Q: What does PBEsol give for tetragonal LaTiAu2Zn (I-4m2, No. 119)?
A: The conventional cell volume is 205.6 Å³, the number of atoms in the cell is 10 and the volume per atom is 20.56 Å³.

Q: What does PET-OMat-S (machine-learned potential) give for monoclinic AgCuAl2 (Cm, No. 8)?
A: The conventional cell volume is 122.0 Å³ and the number of atoms in the cell is 8.

Task: estimate the MS0 result for rhombohedral SrAu4P2 (R-3m, No. 166).
Answer: conventional cell volume (hexagonal axes, 21 atoms) 409.3 Å³

Q: What does r2SCAN give for hexagonal Sc6GaAs2 (P-62m, No. 189)?
A: The conventional cell volume (Z = 1) is 185.8 Å³ and the volume per atom is 20.65 Å³.